DFT results

Nb6W5Ni (space group Immm) / SevenNet-0 (machine-learned potential) / cell volume V (Z = 2) 402.4 Å³
IrNi6Cu5 (space group Immm) / r2SCAN (remark: doubtful) / unit cell volume (Z = 2) 269.2 Å³
Ru2PdNi3GeSi2 (space group Ama2) / PET-OMat-S (machine-learned potential) / unit cell volume (36 atoms) 456.1 Å³ / volume per atom 12.67 Å³
NiTaC2 (space group Pnma) / PBE / unit cell volume 154.6 Å³ / number of atoms in the cell 16
NiCuAl4 (space group C2/m) / HSE12s / unit cell volume (Z = 2) 167.3 Å³ / volume per atom 13.94 Å³
MnIO2 (space group R-3m) / r²SCAN+U / unit cell volume (hexagonal axes) 183.8 Å³ / number of formula units Z 3
CsCl-type iron rhodium / PET-OMat-S (machine-learned potential) / volume of the unit cell (2 atoms) 27.07 Å³ / volume per atom 13.54 Å³
zinc-blende magnesium sulphide / r2SCAN / unit cell volume (Z = 4) 181.5 Å³
tungsten oxide tetrafluoride (WOF4) (space group P-1) / optB88-vdW / unit cell volume (24 atoms) 344.2 Å³
Mg2Zn2S3Se (space group P3m1) / PBEsol / unit cell volume 173.4 Å³ / number of atoms in the cell 8
RuRhPtAl3 (space group Amm2) / PET-OMAD-S (machine-learned potential) / unit cell volume 160.6 Å³ / number of atoms in the cell 12 / volume per atom 13.38 Å³
KRb3AuBr2Cl (space group Pm) / r2SCAN / unit cell volume (8 atoms) 312.4 Å³
β-FeB (space group Pnma) / optB88-vdW / unit cell volume (8 atoms) 63.76 Å³ / volume per atom 7.970 Å³
Pt2CuAu (space group R-3m) / r2SCAN / unit cell volume (hexagonal axes) 180.1 Å³ / number of formula units Z 3
Zn2(O2)F4 (space group C2/m) / r²SCAN+rVV10 / volume of the unit cell 242.1 Å³ / number of formula units Z 2
B2 PdCu / r²SCAN+SOC / cell volume V 26.46 Å³ / number of atoms in the cell 2